DFT results

r2SCAN meta-GGA run on GeNi6Sb [Pmm2] finished: E_f = -0.14 eV/atom
r2SCAN meta-GGA run on chalcopyrite silver gallium ditelluride, neutral Ag-site vacancy, Ag-rich finished: formation enthalpy = 0.47 eV